DFT results

According to r2SCAN meta-GGA, MgHfN2 in R-3m, #166 has an incompressibility of 197 GPa.
At the r2SCAN meta-GGA level, Ba7Al13 in P-3m1, #164 shows an incompressibility of 40 GPa.
At the r2SCAN+rVV10 level, zinc blende BePo shows an incompressibility of 52 GPa.
At the SevenNet-l3i5 (machine-learned potential) level, Fe4Ga3Ge in P4/mmm, #123 shows an incompressibility of 132 GPa.
At the SOGGA level, Ti3AuIn2 in P4/mmm, #123 shows an incompressibility of 124 GPa.
At the r2SCAN meta-GGA level, HfZr2Pd4As4 in Pm, #6 shows an incompressibility of 136 GPa.
According to r2SCAN+D4, Cu2Zn in P-3m1, #164 has an incompressibility of 147 GPa.
According to r2SCAN meta-GGA, Pt7Al in Fm-3m has an incompressibility of 258 GPa.
According to PET-MAD-S 1.6 (machine-learned potential), NbCuZn in P-6m2, #187 has an incompressibility of 140 GPa.
At the r2SCAN meta-GGA level, Y2Ni2Al in Immm, #71 shows an incompressibility of 96 GPa.
According to r2SCAN meta-GGA, LaPdAu in P-62m has an incompressibility of 92 GPa.
According to r2SCAN+rVV10, TaZn2 in Fd-3m has an incompressibility of 175 GPa.